Simulation summary

FeNiPd4 (space group Cmmm, #65) by r2SCAN → nearest neighbours (Fe–Pd) 2.59 Å, nearest neighbours (Ni–Pd) 2.59 Å
Y4MgCu (space group F-43m, #216) by r2SCAN → nearest neighbours (Y–Cu) 2.85 Å, nearest neighbours (Mg–Mg) 3.09 Å, nearest neighbours (Y–Mg) 3.36 Å